Calculated properties

Formula & Symmetry & Method & Result \\
\hline
GdRh$_3$ & No. 166 & DFT-r2SCAN & volume of the conventional unit cell (hexagonal axes, Z = 9) 621.7 Å³; volume per atom 17.27 Å³ \\
CaAs3 & C2/m & DFT-HSE06 & volume of the conventional unit cell (16 atoms) 373.1 Å³; volume per atom 23.32 Å³ \\
Zr2SnSe6 & C2/m & rev-vdW-DF2 & volume of the conventional unit cell 476.7 Å³; number of atoms in the cell 18 \\
α-quartz silica & - & non-SCC DFTB (tight binding) & volume of the conventional unit cell (9 atoms) 110.6 Å³ \\
InGaAlSb$_3$ & No. 20 & PET-OMAD-S+D3(BJ) (machine-learned potential) & volume of the conventional unit cell (24 atoms) 708.8 Å³; volume per atom 29.54 Å³ \\
WMo7 & P2/m & PW91 & volume of the conventional unit cell 127.5 Å³; number of formula units Z 1 \\
wurtzite indium antimonide & - & PET-OMAD-S+D3(BJ) (machine-learned potential) & volume of the conventional unit cell (Z = 2) 133.4 Å³; volume per atom 33.34 Å³ \\
NaAm$_3$Ti$_2$Sb$_2$O$_{14}$ & No. 12 & DFT-r2SCAN & volume of the conventional unit cell (44 atoms) 552.6 Å³ \\
ScIn3N4 & Pm-3m & MS2 & volume of the conventional unit cell 98.64 Å³; number of formula units Z 1 \\
In$_7$N$_3$Sb$_4$ & No. 146 & DFT-PBEsol & volume of the conventional unit cell (hexagonal axes, Z = 3) 1018 Å³; volume per atom 24.24 Å³ \\
KCuTe & No. 194 & r²SCAN+rVV10 & volume of the conventional unit cell (Z = 2) 167.6 Å³; volume per atom 27.93 Å³ \\
B$_2$CTe & No. 122 & sX-LDA & volume of the conventional unit cell 177.8 Å³; number of atoms in the cell 16 \\
V$_2$MnPd$_9$ & No. 123 & PET-OMat-S (machine-learned potential) & volume of the conventional unit cell (12 atoms) 178.1 Å³; volume per atom 14.84 Å³ \\
NaNi$_2$AlO$_6$ & No. 63 & r²SCAN+rVV10 & volume of the conventional unit cell (Z = 4) 437.2 Å³ \\
RbAg$_2$VO$_4$ & No. 121 & DFT-r2SCAN & volume of the conventional unit cell 253.0 Å³; number of formula units Z 2 \\
Ba$_2$SiS$_4$ (barium thiosilicate) & No. 11 & DFT-r2SCAN & volume of the conventional unit cell 382.8 Å³; number of atoms in the cell 14 \\
Au5Pd & P4/mmm & DFT-PBEsol & volume of the conventional unit cell (Z = 1) 99.40 Å³ \\
Ti$_4$ON$_4$ & No. 87 & DFT-r2SCAN & volume of the conventional unit cell 180.7 Å³; number of formula units Z 2; volume per atom 10.04 Å³ \\
FeAs$_2$ (iron diarsenide) & No. 58 & DFT-PBE & volume of the conventional unit cell (Z = 2) 92.23 Å³ \\
hcp silver & No. 194 & DFT-PBEsol & volume of the conventional unit cell (2 atoms) 33.30 Å³ \\
NaH & Fm-3m & DFT (LDA) & volume of the conventional unit cell 103.3 Å³; number of formula units Z 4 \\
SrMg$_2$N$_2$ & No. 164 & DFT-PBE & volume of the conventional unit cell 73.31 Å³; number of formula units Z 1 \\
LiRhSi$_2$ & No. 129 & SevenNet-l3i5 (machine-learned potential) & volume of the conventional unit cell (Z = 2) 111.9 Å³; volume per atom 13.99 Å³ \\
BaTaAsO$_2$ & No. 123 & DFT-r2SCAN & volume of the conventional unit cell (5 atoms) 89.91 Å³ \\
Rh5B4 & P63/mmc & DFT-r2SCAN & volume of the conventional unit cell (Z = 2) 194.1 Å³; volume per atom 10.78 Å³ \\
MoPt$_3$Co$_2$ & No. 187 & PET-OMat-S (machine-learned potential) & volume of the conventional unit cell (Z = 1) 85.35 Å³ \\
SrCa$_2$TeO$_6$ & No. 2 & DFT-r2SCAN & volume of the conventional unit cell 295.6 Å³; number of atoms in the cell 20 \\
CsVSe$_2$ & No. 15 & PET-OMat-S (machine-learned potential) & volume of the conventional unit cell 561.0 Å³; number of atoms in the cell 16 \\
Y$_2$InSn$_3$ & No. 65 & r²SCAN+rVV10 & volume of the conventional unit cell (Z = 2) 305.6 Å³; volume per atom 25.47 Å³ \\
Bi$_4$GeTe$_7$ & No. 164 & PBE0 & volume of the conventional unit cell (12 atoms) 417.1 Å³ \\
K$_2$Ag$_2$ZrSe$_4$ & No. 12 & DFT-r2SCAN & volume of the conventional unit cell (18 atoms) 460.9 Å³ \\
TiCoCuAl & Pmmm & DFT-PBEsol & volume of the conventional unit cell 50.63 Å³; number of formula units Z 1 \\